According to r²SCAN, AuCaGa2Pd (P4/nmm) has a single-crystal elastic constant C11 of 106 GPa, a single-crystal elastic constant C12 of 66.3 GPa, a single-crystal elastic constant C13 of 84.1 GPa, a single-crystal elastic constant C33 of 136 GPa, a single-crystal elastic constant C44 of 38.2 GPa and a single-crystal elastic constant C66 of 27.5 GPa.